First-principles data

[r2SCAN] YSc₅Au₆ in #71: mean Bader basin volume (Y) = 15.0 Å³, mean Bader basin volume (Sc) = 11.1 Å³, mean Bader basin volume (Au) = 28.2 Å³
[r2SCAN] MgCoCu in #74: mean Bader basin volume (Mg) = 5.9 Å³, mean Bader basin volume (Co) = 17.8 Å³, mean Bader basin volume (Cu) = 17.5 Å³
[r2SCAN] La₄Co in #141: mean Bader basin volume (La) = 35.1 Å³, mean Bader basin volume (Co) = 24.2 Å³
[r2SCAN+rVV10] FeC₆O₂N₆H₈ in #12: mean Bader basin volume (Fe) = 9.0 Å³, mean Bader basin volume (C) = 8.4 Å³, mean Bader basin volume (O) = 14.2 Å³, mean Bader basin volume (N) = 18.5 Å³, mean Bader basin volume (H) = 5.4 Å³
[r2SCAN+U+rVV10] CoMn2O6 in Cmce: mean Bader basin volume (Co) = 6.8 Å³, mean Bader basin volume (Mn) = 6.8 Å³, mean Bader basin volume (O) = 12.3 Å³
[r2SCAN+U] V₄O₅F₇ in #1: mean Bader basin volume (V) = 7.0 Å³, mean Bader basin volume (O) = 15.0 Å³, mean Bader basin volume (F) = 13.6 Å³
[r2SCAN] YC₂ in #12: mean Bader basin volume (Y) = 14.1 Å³, mean Bader basin volume (C) = 12.7 Å³
[r2SCAN+U+rVV10] CsScVI₆ in #149: mean Bader basin volume (Cs) = 40.4 Å³, mean Bader basin volume (Sc) = 11.4 Å³, mean Bader basin volume (V) = 13.4 Å³, mean Bader basin volume (I) = 49.2 Å³
[r2SCAN] ZrIrPdZn in F-43m: mean Bader basin volume (Zr) = 12.2 Å³, mean Bader basin volume (Ir) = 22.0 Å³, mean Bader basin volume (Pd) = 17.8 Å³, mean Bader basin volume (Zn) = 12.1 Å³
[r2SCAN] Hf2TiIr2In3 in Amm2: mean Bader basin volume (Hf) = 13.9 Å³, mean Bader basin volume (Ti) = 10.8 Å³, mean Bader basin volume (Ir) = 23.8 Å³, mean Bader basin volume (In) = 22.1 Å³
[r2SCAN] L12 HfRh₃: mean Bader basin volume (Hf) = 11.7 Å³, mean Bader basin volume (Rh) = 16.1 Å³
[r2SCAN] Pd₄BiSb in #12: mean Bader basin volume (Pd) = 17.2 Å³, mean Bader basin volume (Bi) = 20.5 Å³, mean Bader basin volume (Sb) = 18.4 Å³
[r2SCAN+rVV10] C₆H₁₈I₄N₂Pb in #14: mean Bader basin volume (N) = 13.2 Å³, mean Bader basin volume (H) = 5.7 Å³, mean Bader basin volume (Pb) = 26.6 Å³, mean Bader basin volume (C) = 8.2 Å³, mean Bader basin volume (I) = 52.9 Å³
[r2SCAN+rVV10] K₂SiP₂ in #72: mean Bader basin volume (K) = 22.6 Å³, mean Bader basin volume (Si) = 8.9 Å³, mean Bader basin volume (P) = 39.6 Å³
[r2SCAN] Na₃Np₂NbN₆ in #2: mean Bader basin volume (Na) = 8.6 Å³, mean Bader basin volume (Np) = 16.1 Å³, mean Bader basin volume (Nb) = 10.8 Å³, mean Bader basin volume (N) = 16.1 Å³
[r2SCAN+U] CrGeVO6 in P42nm: mean Bader basin volume (Cr) = 7.5 Å³, mean Bader basin volume (Ge) = 6.0 Å³, mean Bader basin volume (V) = 6.2 Å³, mean Bader basin volume (O) = 11.2 Å³
[r2SCAN] LaCuO₃ in #14: mean Bader basin volume (La) = 20.2 Å³, mean Bader basin volume (Cu) = 9.2 Å³, mean Bader basin volume (O) = 15.0 Å³
[r2SCAN+rVV10] Sr₅In₂As₆ in #55: mean Bader basin volume (Sr) = 19.8 Å³, mean Bader basin volume (In) = 23.4 Å³, mean Bader basin volume (As) = 37.0 Å³
[r2SCAN] Y₁₂Cu₅Bi in #71: mean Bader basin volume (Y) = 22.7 Å³, mean Bader basin volume (Cu) = 30.2 Å³, mean Bader basin volume (Bi) = 49.1 Å³
[r2SCAN+rVV10] SrCaMgAsP in #36: mean Bader basin volume (Sr) = 20.8 Å³, mean Bader basin volume (Ca) = 14.0 Å³, mean Bader basin volume (Mg) = 6.8 Å³, mean Bader basin volume (As) = 46.1 Å³, mean Bader basin volume (P) = 38.8 Å³
[r2SCAN] V₂Ru₃ in #139: mean Bader basin volume (V) = 8.8 Å³, mean Bader basin volume (Ru) = 16.7 Å³
[r2SCAN+rVV10] C₁₈H₁₂F₄I₂N₂ in #2: mean Bader basin volume (C) = 9.8 Å³, mean Bader basin volume (H) = 6.7 Å³, mean Bader basin volume (N) = 14.5 Å³, mean Bader basin volume (I) = 41.8 Å³, mean Bader basin volume (F) = 15.7 Å³
[r2SCAN+rVV10] K3Ce3MgS8 in R-3m: mean Bader basin volume (K) = 21.6 Å³, mean Bader basin volume (Ce) = 19.0 Å³, mean Bader basin volume (Mg) = 6.2 Å³, mean Bader basin volume (S) = 34.6 Å³
[r2SCAN] MgTi₃Pd₁₂ in #123: mean Bader basin volume (Mg) = 5.5 Å³, mean Bader basin volume (Ti) = 9.6 Å³, mean Bader basin volume (Pd) = 17.0 Å³
[r2SCAN] V₆CoAs in #200: mean Bader basin volume (V) = 11.3 Å³, mean Bader basin volume (Co) = 15.7 Å³, mean Bader basin volume (As) = 18.5 Å³
[r2SCAN] KC₂N₃ in #14: mean Bader basin volume (K) = 20.6 Å³, mean Bader basin volume (C) = 6.2 Å³, mean Bader basin volume (N) = 18.2 Å³
[r2SCAN] Y₃Sc₅S₈ in #166: mean Bader basin volume (Y) = 14.7 Å³, mean Bader basin volume (Sc) = 11.1 Å³, mean Bader basin volume (S) = 25.5 Å³
[r2SCAN+rVV10] BaRhPtBi2 in P21/m: mean Bader basin volume (Ba) = 26.2 Å³, mean Bader basin volume (Rh) = 22.3 Å³, mean Bader basin volume (Pt) = 27.2 Å³, mean Bader basin volume (Bi) = 25.7 Å³
[r2SCAN] CaLa5In4 in P4/mmm: mean Bader basin volume (Ca) = 23.1 Å³, mean Bader basin volume (La) = 31.0 Å³, mean Bader basin volume (In) = 36.9 Å³
[r2SCAN+rVV10] C₁₂H₁₄Br₂N₂O₄Zn in #2: mean Bader basin volume (N) = 9.8 Å³, mean Bader basin volume (H) = 5.9 Å³, mean Bader basin volume (Zn) = 12.2 Å³, mean Bader basin volume (C) = 9.8 Å³, mean Bader basin volume (O) = 14.6 Å³, mean Bader basin volume (Br) = 40.1 Å³
[r2SCAN] Sc4C2Bi in R-3m: mean Bader basin volume (Sc) = 14.4 Å³, mean Bader basin volume (C) = 19.3 Å³, mean Bader basin volume (Bi) = 33.6 Å³
[r2SCAN+rVV10] Ba₁₂Pt₅Au in #12: mean Bader basin volume (Ba) = 45.6 Å³, mean Bader basin volume (Pt) = 43.7 Å³, mean Bader basin volume (Au) = 46.4 Å³